According to r²SCAN, BaWO₂F₄ (P2/c) has an energy above the hull (EAH) of 0.0 meV atom⁻¹, a cohesive energy of the solid of 5.66 eV per atom, a calculated density of 5.70 g/cm3 and a formation enthalpy with spin-orbit coupling of -3.249 eV per atom.
According to r²SCAN, CaHfS₃ (calcium hafnium sulfide) (Pnma) has an energy above the hull (EAH) of 30 meV atom⁻¹, a cohesive energy of the solid of 5.50 eV per atom, a calculated density of 4.78 g/cm3 and a formation enthalpy with spin-orbit coupling of -2.040 eV per atom.
According to r2SCAN+U, Fr₂WF₇ (C2/c) has an energy above the hull (EAH) of 0.0 meV atom⁻¹ and a calculated density of 6.45 g/cm3.
At the r2SCAN+rVV10 level, C₄H₁₂O₆P₂ (P1̄) shows an energy above the hull (EAH) of 18 meV atom⁻¹, a cohesive energy of the solid of 4.38 eV per atom and a calculated density of 1.69 g/cm3.
At the r2SCAN+rVV10 level, C₇H₇Cl₂CuNO (P1̄) shows an energy above the hull (EAH) of 213 meV atom⁻¹, a cohesive energy of the solid of 4.72 eV per atom and a calculated density of 2.05 g/cm3.
According to r2SCAN+rVV10, C₇H₉FN₂O₂ (P1̄) has an energy above the hull (EAH) of 249 meV atom⁻¹, a cohesive energy of the solid of 4.71 eV per atom and a calculated density of 1.56 g/cm3.
According to r2SCAN+rVV10, Na2Tl3I3Br2 (I4/mmm) has an energy above the hull (EAH) of 104 meV atom⁻¹, a cohesive energy of the solid of 2.72 eV per atom, a calculated density of 5.07 g/cm3 and a formation enthalpy with spin-orbit coupling of -0.997 eV per atom.
According to r²SCAN, MgCdPdO₄ (Imma) has an energy above the hull (EAH) of 5 meV atom⁻¹, a cohesive energy of the solid of 4.07 eV per atom and a calculated density of 6.07 g/cm3.